DFT-PBEsol predicts that Ag2BaGeSe3S (space group Cm, no. 8) has a cell volume (16 atoms) of 401.2 Å³ and a volume per atom of 25.07 Å³.
r2SCAN+SOC gives Mg2KCsSb2 (space group P4mm, no. 99) a cell volume of 210.4 Å³ and a number of atoms in the cell of 6.
PET-OMat-S (machine-learned potential) gives MnSe (space group R-3m, no. 166) a cell volume (hexagonal axes) of 119.6 Å³ and a number of formula units Z of 3.
optPBE-vdW gives CaRbAs (space group P4/nmm, no. 129) a cell volume (Z = 2) of 212.1 Å³.